First-principles data

Li2CuF4 (space group P4122, tetragonal) / DFT (r2SCAN) / E_hull 8 meV/atom / atomisation energy per atom 4.10 eV per atom / ρ 3.54 g/cm³
AgHfF6 (space group Fm-3m, cubic) / DFT (r2SCAN) / E_hull 82 meV/atom / atomisation energy per atom 4.78 eV per atom / ρ 4.47 g/cm³ / formation energy E_f calculated with spin–orbit coupling (SOC) -2.963 eV per atom